We ran DFT-PBEsol on La$_{3}$NiN in Pnma, No. 62 and found that its unit-cell volume (20 atoms) is 452.0 Å³.
We ran DFT-PBE on Al3Ga2N3Sb2 in R3m and found that its unit-cell volume (hexagonal axes, Z = 3) is 516.3 Å³.
When MgZn$_{2}$SSe$_{2}$ in P3m1, No. 156 is calculated with DFT-r2SCAN, the unit-cell volume is 110.6 Å³, the number of formula units Z is 1 and the volume per atom is 18.43 Å³.
When FeCu$_{3}$ in I4/mmm, No. 139 is calculated with DFT-HSE06, the unit-cell volume is 99.91 Å³ and the number of atoms in the cell is 8.